Calculated properties

| compound | space group | case | method | δIS (Eu, rel. to EuF3) [mm/s] |
|---|---|---|---|---|
| Eu(CH3ON)2(HCO2)3 | C2 | 151Eu Mössbauer spectrum | DFT-r2SCAN | 0.8 |